{"compound": "PdBr2", "space_group": "C2/c", "system": "electron carriers", "method": "HSE06 + SOC", "highest power factor over relaxation time (300 K) [×10¹⁰ W/(m K² s)]": 10, "highest power factor over relaxation time (600 K) [×10¹⁰ W/(m K² s)]": 34, "highest power factor over relaxation time (900 K) [×10¹⁰ W/(m K² s)]": 55}
{"compound": "Mg2CdTe3", "space_group": "Cc", "method": "r2SCAN+rVV10", "formation energy [eV/atom]": -0.86}
{"compound": "CuGaCr4S8", "space_group": "F-43m", "system": "at 600 K", "method": "r²SCAN", "lattice thermal conductivity [W/(m K)]": 7.5, "isotopically pure lattice thermal conductivity [W/(m K)]": 7.5, "lattice thermal conductivity in 100 nm grains [W/(m K)]": 3.9, "lattice thermal diffusivity [mm²/s]": 3.3, "isochoric heat capacity [MJ/(m³ K)]": 2.28, "heat capacity weighted anharmonic linewidth percent of frequency": 1.7}
{"compound": "GaN", "system": "pair made of an Al-on-Ga substitution and a B-on-Ga substitution", "method": "HSE06", "remark": "shallow levels aren't counted", "highest stable charge [e]": 1, "lowest stable charge [e]": 0}
{"compound": "InAl3AsSb3", "space_group": "Cm", "system": "biaxially strained by +3% in the (001) plane", "method": "GGA-PBEsol", "lowest optical phonon at the zone centre (negative if imaginary) [cm⁻¹]": 40.53}
{"compound": "CaAg2Ga4", "space_group": "I4/mmm", "method": "GGA-PBEsol", "lowest optical phonon at the zone centre (negative if imaginary) [cm⁻¹]": -56.67}
{"compound": "Ba2Fe2O5", "space_group": "Imma", "method": "r2SCAN+U", "log moment slope with log volume": 0.09, "hydrostatic bulk modulus [GPa]": 113}
{"compound": "Ta6AgAu3", "space_group": "Amm2", "method": "GGA-PBEsol", "lowest optical phonon at the zone centre (negative if imaginary) [cm⁻¹]": 52.96}
{"compound": "BaOs4B4", "space_group": "P42/n", "method": "BEEF-vdW", "density [g/cm³]": 12.88, "energy above competing phases [meV/atom]": 87, "states at Fermi level [per eV per atom]": 0.76}
{"compound": "BiMn3O8", "space_group": "P4332", "method": "r2SCAN+U", "sizes of spin moments (with spin-orbit coupling, Mn) [μB]": 2.60, "net spin moment (with spin-orbit coupling) [μB per formula unit]": 7.99}
{"compound": "Sn4SSeTe2", "space_group": "R-3m", "system": "1.5 GPa", "method": "GGA-PBEsol", "lowest optical phonon at the zone centre (negative if imaginary) [cm⁻¹]": 44.64}
{"compound": "SrNb2O3(PO4)2", "space_group": "R-3m", "system": "holes in the valence band", "method": "r2SCAN + SOC", "Seebeck coefficient at 300 K (doping 1e+18 per cm³) [μV/K]": 752, "Seebeck coefficient at 300 K (doping 1e+19 per cm³) [μV/K]": 554, "Seebeck coefficient at 300 K (doping 1e+20 per cm³) [μV/K]": 356, "Seebeck coefficient at 300 K (doping 1e+21 per cm³) [μV/K]": 157}
{"compound": "filled skutterudite PrOs4As12", "method": "r²SCAN", "colour CIELAB (L*)": 72, "colour CIELAB (a*)": 2, "colour CIELAB (b*)": -3, "colour CIELAB (C*)": 3}
{"compound": "Na2Ti(PO4)2", "space_group": "P-3", "method": "HSE06", "calculated band gap [eV]": 4.65}
{"compound": "Mg4Pd15Sn", "space_group": "P4/mmm", "method": "r²SCAN", "unscreened plasma energy of free electrons [eV]": 4.09, "least unscreened plasma energy over polarisations [eV]": 3.62, "plasmonic quality −ε1/ε2 at 633 nm": 0.26, "sunlight absorbed by an opaque piece [%]": 33, "daylight through a 10 nm film [%]": 23, "width of hyperbolic range [eV]": 0.00}
{"compound": "TaSb2", "space_group": "C2/m", "system": "holes in the valence band", "method": "HSE06 + SOC", "highest power factor over relaxation time (300 K) [×10¹⁰ W/(m K² s)]": 2.8, "highest power factor over relaxation time (600 K) [×10¹⁰ W/(m K² s)]": 10, "highest power factor over relaxation time (900 K) [×10¹⁰ W/(m K² s)]": 18}
{"compound": "Sc4C2SbTe", "space_group": "P-6m2", "method": "r²SCAN", "bulk modulus [GPa]": 106}
{"compound": "Na2LiGaP2", "space_group": "Ibam", "method": "r2SCAN shifted to the HSE06 gap", "calculated onset above band gap [eV]": 0.92, "onset of direct absorption at 10 per μm [eV]": 2.93, "direct absorption at 589 nm [per μm]": 0.12, "efficiency of an ideal solar cell 0.5 μm thick by direct absorption [%]": 8.5}
{"compound": "Na2MnFeF7", "space_group": "Imma", "method": "r2SCAN+U", "hole mass (along a) [m_e]": 1.4}
{"compound": "CaTe3O8", "space_group": "C2/c", "method": "r²SCAN", "vibrational free energy (50 K) [meV/atom]": 67, "vibrational free energy (100 K) [meV/atom]": 65, "vibrational free energy (200 K) [meV/atom]": 56, "vibrational free energy (298 K) [meV/atom]": 39, "vibrational free energy (600 K) [meV/atom]": -47, "vibrational free energy (1000 K) [meV/atom]": -217}
{"compound": "C9H11MnN9O2", "space_group": "C2/c", "method": "r2SCAN+rVV10", "elastic constant (C11) [GPa]": 36.1, "elastic constant (C12) [GPa]": 10.9, "elastic constant (C13) [GPa]": 4.7, "elastic constant (C22) [GPa]": 45.5, "elastic constant (C23) [GPa]": 6.4, "elastic constant (C33) [GPa]": 33.9}
{"compound": "RbBaCoH6", "space_group": "F-43m", "method": "r²SCAN", "highest NQR line (H) [MHz]": 0.052}
{"compound": "Sc3InAl2N6", "space_group": "Pmmm", "method": "PET-MAD-S 1.6 (machine-learned potential)", "lowest optical phonon at the zone centre (negative if imaginary) [cm⁻¹]": -48.40}
{"compound": "CsLiNbCl6", "space_group": "P-31c", "method": "r2SCAN+rVV10", "electron mass (in the ab plane) [m_e]": 10, "electron mass (along c) [m_e]": 22}
{"compound": "SrInBi", "space_group": "P3m1", "method": "r2SCAN+rVV10", "energy above hull [meV/atom]": 89, "cohesive energy [eV/atom]": 3.02, "density [g/cm³]": 6.62, "formation energy with spin-orbit coupling [eV/atom]": -0.632}
{"compound": "KFeUS3", "space_group": "Cmcm", "method": "r²SCAN", "states at Fermi level with spin-orbit coupling [per eV per atom]": 0.30}
{"compound": "ScNbNi2Sn2", "space_group": "R3m", "method": "GW (G0W0@r2SCAN)", "quasiparticle weight at valence top": 0.73, "quasiparticle weight at conduction bottom": 0.71}
{"compound": "Zr5Ge2Sb", "space_group": "I4/mcm", "method": "r²SCAN", "field gradient Vzz (Ge) [×10²¹ V/m²]": 8.66, "field gradient's asymmetry (Ge)": 0.46, "quadrupole coupling size (Ge) [MHz]": 41.0, "highest NQR line (Ge) [MHz]": 6.72, "field gradient Vzz (Sb) [×10²¹ V/m²]": 6.22, "field gradient's asymmetry (Sb)": 0.00}
{"compound": "RaLaCuS3", "space_group": "Cmcm", "method": "r2SCAN+rVV10", "energy above hull [meV/atom]": 0.0, "cohesive energy [eV/atom]": 5.17, "density [g/cm³]": 5.66, "formation energy with spin-orbit coupling [eV/atom]": -1.958}
{"compound": "Gd3RuO7", "space_group": "Cmc21", "system": "at 300 K", "method": "r²SCAN", "lattice thermal conductivity (a) [W/(m K)]": 1.9, "lattice thermal conductivity (b) [W/(m K)]": 1.5, "lattice thermal conductivity (c) [W/(m K)]": 3.2}
{"compound": "Cs3BrCl2", "space_group": "P-3m1", "method": "r2SCAN+rVV10", "mean electron effective mass [m_e]": 0.41}
{"compound": "ZnF2", "space_group": "Pa-3", "method": "r²SCAN", "electrons per atom (filled shells, Zn 3d)": 10, "band centre from the valence band top (filled shells, Zn 3d) [eV]": -2.90, "electrons per atom (filled shells, F 2p)": 5.8, "band centre from the valence band top (filled shells, F 2p) [eV]": -2.68}